## K2NaZnF6 (space group Fm-3m)
DFT-PBEsol results
unit-cell volume (Z = 4): 570.1 Å³